| formula | symmetry | method | remark | net moment per formula unit [μB] |
|---|---|---|---|---|
| tetragonal AsNiO₄ | I4₁md, no. 109 | GAM | - | 1.00 |
| triclinic AlCu₅O₄ | P-1, no. 2 | r2SCAN meta-GGA | - | 0.00 |
| Li2Mn3GaO6 | C2 | r2SCAN meta-GGA | another spin order may be lower | 5.00 |
| cubic BRh₃Th | Pm-3m, no. 221 | r2SCAN meta-GGA | - | 0.00 |
| GdNiZn | P-62m | DFT (PBE) | - | 0.00 |
| tetragonal AlAsCo₂La₂ | P4mm, no. 99 | DFT (PBEsol) | another spin order may be lower | 0.89 |
| tetragonal BiSrY | I4/mmm, no. 139 | r²SCAN+rVV10 | - | 0.8 |
| Sc3Ni9Ga4 | Pm-3m | DFT (PBE) | - | 0.00 |
| Nb2Co3Sn2 | R3m | DFT (PBEsol) | - | 1.77 |
| tetragonal CaCl₂CsH | P4/mmm, no. 123 | r²SCAN+rVV10 | - | 0.00 |
| inverse Heusler CoFe₂Ge | - | DFT-LDA | - | 4.90 |
| triclinic CuNa₃Nb₄O₁₂ | P-1, no. 2 | r2SCAN meta-GGA | - | 0.00 |
| monoclinic aluminum vanadate | Pc, no. 7 | r²SCAN+rVV10 | - | 0.00 |
| cubic manganese disilicide | Fm-3m, no. 225 | HSE06 hybrid DFT | another spin order may be lower | 2.49 |
| MgMn2SbO6 | P1 | r2SCAN meta-GGA | - | 1.0 |
| orthorhombic CuNi₂Ti | Pmmn, no. 59 | r2SCAN meta-GGA | - | 0.00 |
| tetragonal GdLaO₆V₂ | P4/mmm, no. 123 | vdW-DF-cx+U | not the ground state; doubtful | 9.33 |
| K2Sn2O3 | I213 | r2SCAN meta-GGA | - | 0.00 |
| Rb2MgPb | Cmcm | r2SCAN meta-GGA | - | 0.00 |
| triclinic B₆Mo₃Rh₄Ru₂ | P1, no. 1 | r2SCAN meta-GGA | - | 0.00 |
| hexagonal CuIn₂O₆Sn | P-6m2, no. 187 | r2SCAN meta-GGA | another spin order may be lower | 1.25 |
| rhombohedral B₂Gd₃Ir₇ | R-3m, no. 166 | r2SCAN meta-GGA | - | 21.45 |
| tetragonal Hf₃O₈Ti | I-42m, no. 121 | r2SCAN meta-GGA | - | 0.00 |
| cubic mercury chromite | Fd-3m, no. 227 | HSE06 hybrid DFT | - | 6.00 |
| rhombohedral MgN₂Zr | R-3m, no. 166 | HSE06 hybrid DFT | - | 0.00 |
| tetragonal GeHgNa₂Se₄ | I-4, no. 82 | r2SCAN meta-GGA | - | 0.00 |
| tetragonal AlMn | P4/mmm, no. 123 | DFT-LDA | not the ground state | 0.00 |
| tetragonal Eu₂O₄V | I4/mmm, no. 139 | r2SCAN meta-GGA | - | 0.00 |
| rhombohedral cesium metaborate | R-3c, no. 167 | r²SCAN+rVV10 | - | 0.00 |
| trigonal Cl₉Cs₃Mn₂Sr | P-3m1, no. 164 | r²SCAN+U+rVV10 | - | 0.00 |
| monoclinic Lu₂Po₄Sr | P2/m, no. 10 | r²SCAN+rVV10 | - | 0.00 |
| monoclinic La₂MoO₈Sr₂ | C2/m, no. 12 | r2SCAN meta-GGA | - | 0.00 |